DFT results

[r2SCAN] La5Mg4In intermetallic [P4/mmm, no. 123]: field gradient Vzz (In) = -7.01 ×10²¹ V/m², field gradient's asymmetry (In) = 0.00, quadrupole coupling size (In) = 131 MHz, highest NQR line (In) = 21.8 MHz
[r2SCAN+U] NiMoO4·H2O [C2/c, no. 15]: nearest neighbours (O–H) = 0.99 Å, nearest neighbours (Mo–O) = 1.76 Å, nearest neighbours (Ni–O) = 1.99 Å